Simulation summary

Crystal  Space group  Theory  Remark  Result
Ba3CaSi2  Ibam  optB86b-vdW  -  unit cell volume 851.8 Å³; number of formula units Z 4; volume per atom 35.49 Å³
Mn2Fe2Co  R3m  GGA-PBEsol  -  unit cell volume (hexagonal axes) 150.8 Å³; number of atoms in the cell 15; volume per atom 10.05 Å³
cubic K2SnBr6  Fm-3m  GGA-PBEsol  -  unit cell volume 1164 Å³; number of formula units Z 4
GaAs  #36  MACE-MPA-0 (machine-learned potential)  -  cell volume V (Z = 4) 189.6 Å³; volume per atom 23.70 Å³
HfSeS  #156  r2SCAN+rVV10  -  unit cell volume 71.37 Å³; number of formula units Z 1
La4Sc2O9  P-3m1  HSE  -  unit cell volume (Z = 1) 218.8 Å³; volume per atom 14.59 Å³
Ta  Im-3m  MACE-MPA-0 (machine-learned potential)  -  conventional cell volume (2 atoms) 36.55 Å³
WMo3S8  #44  GFN1-xTB (tight binding)  doubtful: it relaxed to a cell whose proportions differ from the given one's by over 8%  unit cell volume 421.7 Å³; number of formula units Z 2
CdO  #225  vdW-DF  -  conventional cell volume 113.5 Å³; number of formula units Z 4
FrMgPO4·6H2O  #216  r²SCAN  -  unit cell volume (Z = 4) 1010 Å³
CaSeBr  C2/m  r2SCAN+rVV10  -  conventional cell volume (Z = 4) 325.4 Å³
Nb4CN3  #35  PET-OMat-S (machine-learned potential)  -  conventional cell volume 180.2 Å³; number of formula units Z 2
NpS2Br2  C2/m  r2SCAN+rVV10  -  unit cell volume 587.4 Å³; number of atoms in the cell 20
In2WO6  I-42m  r²SCAN  -  cell volume 234.3 Å³; number of atoms in the cell 18
Tl3BiTe4  #139  PET-MAD-S 1.6 (machine-learned potential)  -  unit cell volume (Z = 2) 540.5 Å³; volume per atom 33.78 Å³
CoSbSe  Pbca  r2SCAN+rVV10  -  unit cell volume 433.9 Å³; number of formula units Z 8
Na4AuIBrCl  #10  MACE-MPA-0 (machine-learned potential)  -  unit-cell volume 228.1 Å³; number of atoms in the cell 8
Sr2InN  Cmcm  r²SCAN  -  unit-cell volume 417.8 Å³; number of formula units Z 4
YOF  #85  r²SCAN  -  conventional cell volume (30 atoms) 406.2 Å³
PdSn4  #68  GGA-PBE  -  unit cell volume 509.9 Å³; number of atoms in the cell 20
rhombohedral BS  -  rev-vdW-DF2  -  unit-cell volume (hexagonal axes, 12 atoms) 164.1 Å³
C18H18N2O2  #2  r2SCAN+rVV10  -  cell volume V (Z = 2) 721.6 Å³
alpha-quartz SiO2  #154  revPBE  -  unit-cell volume 124.3 Å³; number of formula units Z 3; volume per atom 13.81 Å³
SrPtAl  #198  PET-OMat-S (machine-learned potential)  -  unit cell volume (Z = 4) 308.7 Å³; volume per atom 25.72 Å³
ThIrGa3  I4mm  r²SCAN  -  volume of the conventional unit cell 192.9 Å³; number of atoms in the cell 10
MgSiP2  #166  PET-OMat-S (machine-learned potential)  -  unit-cell volume (hexagonal axes, Z = 3) 200.7 Å³; volume per atom 16.72 Å³
Y2MnFe3Ge4  #21  GGA-PBEsol  -  unit cell volume 313.6 Å³; number of formula units Z 2
LaPd4Al2  #139  r²SCAN  -  cell volume (Z = 2) 242.8 Å³
Ti2NiPtGe2  #115  GGA-PBEsol  -  unit cell volume 95.80 Å³; number of atoms in the cell 6; volume per atom 15.97 Å³
Fe3Be2Ge  #164  r²SCAN  -  volume of the conventional unit cell 64.62 Å³; number of atoms in the cell 6; volume per atom 10.77 Å³
FeCo2Ni  #25  MEAM (force field)  -  unit cell volume 45.00 Å³; number of formula units Z 1
TaSb2  #12  r²SCAN  -  conventional cell volume (12 atoms) 272.9 Å³